First-principles data

[DFT (r2SCAN)] ZrNbIr₆ (P4/mmm): calculated band gap with spin-orbit coupling = 0.00 eV